r2SCAN+rVV10 predicts that the Ir (111)–CuAlO₂ (011̄2) interface (remark: this method failed a lab check: a work of adhesion's change between two substrates) has an interfacial cleavage energy of 1.46 J m⁻², an effective work of adhesion min(W_sep, 2γ_metal) of 1.46 J m⁻² and an equilibrium contact angle of 120 deg.